First-principles data

Li₄AuTl₃ (P4/mmm) / r²SCAN / permittivity at 633 nm (ε1) -20 / permittivity at 633 nm (ε2) 10